Simulation summary

Li3GaTe4 [I-42m]
functional: HSE
volume: 28.9 Å³ per atom

BCBF [Cm]
functional: r²SCAN
remark: signs depend on the cell's orientation
second-harmonic generation coefficient d32: -0.95 pm/V
second-harmonic generation coefficient d31: 0.94 pm/V
second-harmonic generation coefficient d11: 0.22 pm/V
second-harmonic generation coefficient d13: -0.14 pm/V
second-harmonic generation coefficient d12: -0.13 pm/V
second-harmonic generation coefficient d33: 0.04 pm/V

SrCa2SSe2 [Immm]
functional: DD-RSH-CAM+SOC
calculated bandgap energy: 3.59 eV

Rb3Co2H9 [P6_3/mmc]
functional: r²SCAN
EFG Vzz (Co): 0.23 ×10²¹ V/m²
asymmetry parameter η of the Co EFG tensor: 0.00
abs(CQ) for Co: 2.36 MHz
max. NQR freq. (Co): 0.506 MHz

Cu4Sn2BiSb [P-6m2], m/n superlattice, m = 1, n = 1
functional: MGGAC
DOS near EF (about ±0.4 eV): 0.365 states/eV per atom

Sr2B5O9(OH)·H2O [P1], Be_{B}, on the 1a site, fractional coordinates 0.35, 0.16, 0.42
functional: r2SCAN with HSE06 band edges
remark: further charges may be stable
(-1/0) CTL above the VBM: 1.41 eV
(-1/0) CTL below the CBM: 5.55 eV

CeIr3 [R-3m], +1.6% [11-20] uniaxial strain
functional: r²SCAN
calculated bandgap energy: 0.00 eV
measured: unstrained CeIr3 (R-3m): band gap = 0 eV (a metal, no gap)

Ni21Al2B6 [Fm-3m]
functional: r²SCAN
bulk modulus K: 242 GPa

Na2Ti2Si2O9 [Pbcn]
functional: r²SCAN
density-of-states mass of conduction electrons: 9.6 m₀
effective DOS Nc (T = 300 K): 7.4e+20 per cm³
energy offset of the second conduction band from the first: 0.00 eV
hole eff. mass: 7.5 m₀
density of states effective mass of holes: 15 m₀
VB effective density of states at 300 K: 1.4e+21 per cm³

K2Y2TiS6 [C2/m]
functional: r2SCAN+rVV10
ΔHf: -1.97 eV/atom

lithium hydrogen sulfate [P2_1/c], conduction-band electrons
functional: HSE06+SOC
Seebeck coefficient at 600 K and a carrier concentration of 1e+18 cm⁻³: -517 uV/K
Seebeck coefficient at 600 K and a carrier concentration of 1e+19 cm⁻³: -321 uV/K
Seebeck coefficient at 600 K and a carrier concentration of 1e+20 cm⁻³: -141 uV/K

CaFe2O4-type NaRh2O4
functional: r²SCAN
PDOS(EF) of rhodium 4d orbitals per eV per atom of Rh: 0.35
PDOS(EF) of oxygen 2p orbitals per eV per atom of O: 0.12

Rb2NaZn2H5C4O14 [P2_1/c]
functional: r2SCAN+rVV10
energy above hull (E_hull): 0.0 meV atom⁻¹
crystal binding energy relative to isolated atoms: 4.76 eV/atom
density ρ: 3.29 g/cc

CdZn2SeTe2 [P3m1]
functional: PET-MAD-S 1.6 (machine-learned potential)
lowest optical-branch frequency at the BZ center (negative for an imaginary mode): 31.16 cm-1
lattice thermal conductivity (κxx + κyy + κzz)/3 at 300 K: 4.430 W/(m·K)
lattice thermal conductivity perpendicular to the c axis at 300 K: 4.970 W/(m·K)
phonon thermal conductivity along the c-axis at 300 K: 3.351 W/(m·K)
isotopically pure lattice thermal conductivity κ_pure at 300 K, averaged over x, y and z: 4.524 W/(m·K)

CuZn5 [Pmma]
functional: r²SCAN
DOS at the Fermi level: 0.17 per eV per atom

Ca2PdCu3As4 [P-4m2]
functional: r²SCAN
average QTAIM charge of Ca: 1.45 e
average QTAIM charge of Pd: -0.40 e
average QTAIM charge of Cu: 0.04 e
average QTAIM charge of As: -0.65 e